Calculated properties

| Compound | Space group | System | Functional | Remark | Result |
|---|---|---|---|---|---|
| Y2Pt2In | P4/mbm, no. 127 | - | DFT-r2SCAN | - | electron–phonon mass-enhancement parameter λ 0.56; share of the total EPC constant due to the three lowest-frequency phonon branches 22 %; Tc 1.1 K; anisotropic superconducting transition temperature 1.3 K; McMillan Tc 1.3 K; critical temperature Tc estimated with the Allen–Dynes equation 1.3 K |
| Li3ZnNb4O12 | P1 | - | DFT-r2SCAN | - | average QTAIM atomic volume of Li 3.2 Å³; average QTAIM atomic volume of Zn 9.2 Å³; average QTAIM atomic volume of Nb 9.2 Å³; average QTAIM atomic volume of O 13.3 Å³ |
| AuN2Te | P-1, no. 2 | - | r2SCAN with spin–orbit coupling | - | magnitude of the valence-band spin splitting 0.00 meV; VB spin-splitting coefficient α 0.00 eV Å; conduction-band spin splitting Δc 0.00 meV; conduction-band spin-splitting constant α 0.00 eV Å |
| Sc6Co2Ga | Immm, no. 71 | - | DFT-r2SCAN | - | calculated band gap 0.00 eV |
| TaCr3Ga2C2 | P3m1, no. 156 | - | DFT-r2SCAN | - | reflectance dip wavelength 690 nm; dip reflectance 47 % |
| BaGa2Sb2 | Pnma, no. 62 | - | r2SCAN+rVV10 | - | C11 69.3 GPa; C12 21.4 GPa; C13 19.9 GPa; C22 90.6 GPa; C23 39.3 GPa; C33 73.9 GPa |
| Ca2BiAs | P4/mmm, no. 123 | neutral bismuth self-interstitial, 32-atom cell | r2SCAN+rVV10 | - | electronic density of states near the Fermi level (within about 0.4 eV) 0.430 states/eV per atom |
| HfTaN | P4/nmm | - | DFT-r2SCAN | - | resistivity at 300 K with current parallel to a 25 μΩ cm; resistivity parallel to c at 300 K 32 μΩ cm |
| lanthanum nickel carbide | Amm2, no. 38 | neutral nickel vacancy, Ni-rich | DFT-r2SCAN | - | defect formation energy 1.51 eV |
| Ti9O17 | P-1 | +2% biaxial strain in the (010) plane | WC | - | electronic density of states near the Fermi level (within about 0.4 eV) 0.535 states/eV per atom |
| NbPt9Cu2 | P4/mmm | - | DFT-r2SCAN | - | calculated band gap 0.00 eV |
| Rb3KNa2Bi2 | P3m1, no. 156 | - | r2SCAN+rVV10 | - | Rb RMS displacement per axis at 298 K 0.179 Å; K RMS displacement per axis at 298 K 0.189 Å; Na RMS displacement per axis at 298 K 0.185 Å; Bi RMS displacement per axis at 298 K 0.141 Å |
| RhGeS3 | C2/m, no. 12 | - | DFT-HSE06 | - | calculated band gap 1.13 eV |
| Sr3MgGa3 | Cmcm, no. 63 | - | DFT-r2SCAN | - | magnetic moment at the Mg site -0.04 Bohr magnetons |
| ZnCr4Se8 | F-43m, no. 216 | - | DFT-r2SCAN | - | zz component of the Zn electric-field-gradient tensor in its principal axis system 0.00 ×10²¹ V/m²; zz component of the Cr electric-field-gradient tensor in its principal axis system 0.67 ×10²¹ V/m²; electric field gradient asymmetry η at the chromium nucleus 0.00; absolute value of eQV_zz/h at the chromium nucleus 2.43 MHz; max. NQR freq. (Cr) 1.22 MHz |
| Sc3InS6 | R3, no. 146 | tin incorporated on the indium sublattice, in the growth that favours it most | r2SCAN with HSE06 band edges | - | E_f(q = +1, EF = E_VBM) -1.13 eV; E_f(q = 0, EF = E_VBM) 0.46 eV; E_f(q = -1, EF = E_VBM) 2.08 eV |
| AsTeCl | P3m1, no. 156 | - | r2SCAN+rVV10 | without LO-TO splitting | highest optical phonon frequency at Γ 246 1/cm |
| C4H10O3S | P21/c, no. 14 | - | r2SCAN+rVV10 | - | E_hull 179 meV per atom; E_coh per atom 4.08 eV per atom; ρ 1.52 g/cm3 |
| La2RhSn4 | Amm2, no. 38 | - | DFT-r2SCAN | - | plasma frequency ωp 3.34 eV; root-mean-square Fermi velocity 4.68 ×10⁵ m/s; ρλ 22.0 ×10⁻¹⁶ Ω m²; minimum plasma energy ħω_p 2.10 eV; ωp,max 4.00 eV; ρ × λ (best axis) 15.1 ×10⁻¹⁶ Ω m² |
| P-4m2 AlInP2(100) [zincblende (110)] on P-4m2 AlGaAs2(112) [zincblende (110)], fit 4 | - | - | DFT-HSE06 | not checked against measurements | valence-band edge of AlInP2 above that of AlGaAs2 -0.38 eV; conduction-band edge of AlInP2 above that of AlGaAs2 0.04 eV |
| P-43m Cu3TaS4(110) on Pbcn CaNb2O6(010) | - | - | r2SCAN+rVV10 | - | closest atomic contact across the interface 1.91 Å |
| NaPbCuF6 | P312 | - | DFT-r2SCAN | - | formation energy -2.30 eV per atom |
| LaNi2Ga2 | P4/nmm | - | DFT-r2SCAN | - | ε1 at 633 nm -7.6; imaginary part of the dielectric function at 633 nm 17 |
| CuAuSn | I4/mmm, no. 139 | - | r2SCAN+SOC | - | volume per atom 18.0 Å³/atom |
| Ba2MnNbO6 | C2/c, no. 15 | - | r2SCAN+U | - | highest phonon frequency ω_max 776 1/cm; average phonon frequency ⟨ω⟩ 305 1/cm; Debye temperature θD from the average phonon frequency 585 K; maximum phonon gap 49 1/cm; zero-point vibrational energy 56.7 meV per atom; constant-volume specific heat (Cv, 298 K) 0.393 kJ/(kg K) |
| NiSn2F6 | C2/c | 119Sn Mössbauer spectrum | DFT-r2SCAN | - | Sn isomer shift δ (vs. CaSnO3 or SnO2) 3.81 mm/s; tin quadrupole splitting Δ 1.62 mm/s; zz component of the Sn electric-field-gradient tensor in its principal axis system -19.0 ×10²¹ V/m²; electric field gradient asymmetry η at the tin nucleus 0.45 |
| Au2Ga2Al | P63/mmc, no. 194 | - | DFT-r2SCAN | - | formation energy -0.28 eV per atom |
| yttrium metaborate | Ibam, no. 72 | chlorine incorporated on the oxygen sublattice, site 8j at 0.07 0.16 0 | r2SCAN with HSE06 band edges | - | (+/−) charge transition level above the VBM 4.89 eV; (+/−) charge transition level below the CBM 2.04 eV |
| BaMgPd2O6 | P-31m | (0001) surface | DFT-r2SCAN | may be polar | surface energy 1.63 J m⁻² |
| C4H6 | C2/m, no. 12 | -2.25% biaxial strain in the (001) plane, other dimensions held | rVV10 | - | orientationally averaged effective hole mass (harmonic average) 1.180 m_e; energy relative to the unstrained structure 0.942 meV per atom; mean in-plane stress (negative in compression) -0.824 GPa |
| Lu2Ti4O11 | C2/c, no. 15 | oxygen self-interstitial, in the growth that favours it most | r2SCAN with HSE06 band edges | further charges may be stable | formation energy (EF = Eg/2) 2.46 eV |
| Fe2Pd6Ag | C2/m | - | DFT-r2SCAN | - | Fe 3d PDOS at EF (states/eV/Fe atom) 0.82; Pd 4d PDOS at EF (states/eV/Pd atom) 0.34; Ag 4d PDOS at EF (states/eV/Ag atom) 0.086 |